crystal & symmetry & functional & remark & result \\
\hline
Y$_{3}$CuAl$_{3}$Sn$_{2}$ & P$\bar{6}$2m & MS-B86bl & - & volume of the unit cell 197.5 Å³; number of atoms in the cell 9 \\
LaMg$_{3}$InAs$_{4}$ & Pnma & r2SCAN+rVV10 & - & volume of the unit cell 948.2 Å³; number of formula units Z 4; volume per atom 26.34 Å³ \\
PSe$_{2}$ & C2 & rev-vdW-DF2 & doubtful: it relaxed to a cell whose proportions differ from the given one's by over 8% & volume of the unit cell 601.0 Å³; number of formula units Z 8 \\
BaO$_{6}$Br$_{2}$ & C2/c & MACE-MPA-0 (machine-learned potential) & - & volume of the unit cell 705.4 Å³; number of atoms in the cell 36 \\
CoNi$_{2}$Cu$_{3}$ & P3m1 & PBEsol & - & volume of the unit cell (6 atoms) 64.88 Å³ \\
BeZnTe$_{2}$ & P3m1 & HSE06 & - & volume of the unit cell 102.4 Å³; number of atoms in the cell 4; volume per atom 25.61 Å³ \\
HfZr5C3O2 & Cm & r2SCAN & - & volume of the unit cell (22 atoms) 301.0 Å³ \\
Li4Cr3MoO8 & R-3m & r2SCAN+U & - & volume of the unit cell (hexagonal axes) 438.2 Å³; number of formula units Z 3 \\
TeSe5 & C2 & PBE & - & volume of the unit cell (12 atoms) 357.3 Å³ \\
AgAlSe2 & P212121 & r2SCAN & - & volume of the unit cell (Z = 20) 1986 Å³; volume per atom 24.83 Å³ \\
Ge$_{3}$Sn$_{3}$N$_{8}$ & R3 & PET-OMat-S (machine-learned potential) & - & volume of the unit cell (hexagonal axes) 570.5 Å³; number of atoms in the cell 42 \\
CdMg$_{4}$S$_{3}$Te$_{2}$ & Imm2 & optB88-vdW & - & volume of the unit cell 557.8 Å³; number of formula units Z 2 \\
Ag7ScF12 & R-3 & r2SCAN & - & volume of the unit cell (hexagonal axes) 885.6 Å³; number of formula units Z 3; volume per atom 14.76 Å³ \\
YMoAlC & P2/c & r2SCAN & - & volume of the unit cell (Z = 4) 262.7 Å³ \\
LiZn$_{2}$ScSe$_{4}$ & I$\bar{4}$2m & HSE06 & - & volume of the unit cell 393.4 Å³; number of atoms in the cell 16; volume per atom 24.59 Å³ \\
CsCl-type IrGa & Pm-3m & PET-MAD-S 1.6 (machine-learned potential) & - & volume of the unit cell 27.63 Å³; number of atoms in the cell 2 \\
FeNb$_{2}$O$_{6}$ & P4$_{2}$/mnm & r2SCAN+U & - & volume of the unit cell (Z = 2) 209.2 Å³ \\
cristobalite-type BPO$_{4}$ & I$\bar{4}$ & LDA & - & volume of the unit cell 123.4 Å³; number of atoms in the cell 12; volume per atom 10.28 Å³ \\
C15 RbBi$_{2}$ & - & LDA & - & volume of the unit cell 847.0 Å³; number of formula units Z 8 \\
Cs5MnO4 & P-1 & r2SCAN & - & volume of the unit cell 549.6 Å³; number of atoms in the cell 20 \\
Hg$_{3}$S$_{2}$Se & P3m1 & Stillinger-Weber (force field) & - & volume of the unit cell 156.5 Å³; number of formula units Z 1; volume per atom 26.08 Å³ \\
CsKNaScF$_{6}$ & Pmmm & PET-MAD-S 1.6 (machine-learned potential) & - & volume of the unit cell (10 atoms) 162.0 Å³; volume per atom 16.20 Å³ \\
LaAgMg3In2 & P-4m2 & PBEsol & - & volume of the unit cell (7 atoms) 170.7 Å³ \\
CdGeO$_{3}$ ilmenite & R$\bar{3}$ & MACE-MPA-0 (machine-learned potential) & - & volume of the unit cell (hexagonal axes, 30 atoms) 354.5 Å³ \\
ThRuC2 & Amm2 & r2SCAN+rVV10 & - & volume of the unit cell (8 atoms) 115.0 Å³; volume per atom 14.37 Å³ \\
ZrPtSi$_{2}$ & Pmc2$_{1}$ & PET-OMAD-S (machine-learned potential) & - & volume of the unit cell 129.8 Å³; number of atoms in the cell 8 \\
CSi$_{3}$ & Fmm2 & Tersoff (force field) & - & volume of the unit cell (Z = 4) 248.8 Å³ \\
Cd$_{3}$Hg$_{3}$S$_{2}$Se$_{4}$ & P3m1 & PBEsol & - & volume of the unit cell 327.9 Å³; number of formula units Z 1 \\
HfVSi$_{2}$O$_{7}$ & C2 & r2SCAN+U & - & volume of the unit cell (Z = 2) 256.5 Å³; volume per atom 11.66 Å³ \\
In7As5Sb2 & R3m & PBEsol & - & volume of the unit cell (hexagonal axes) 1262 Å³; number of atoms in the cell 42; volume per atom 30.04 Å³ \\
Ba$_{2}$HfTaO$_{6}$ & Fm$\bar{3}$m & r2SCAN & - & volume of the unit cell (40 atoms) 562.9 Å³ \\
Ag$_{6}$AsPS$_{6}$ & R3 & r2SCAN & - & volume of the unit cell (hexagonal axes) 899.1 Å³; number of formula units Z 3; volume per atom 21.41 Å³ \\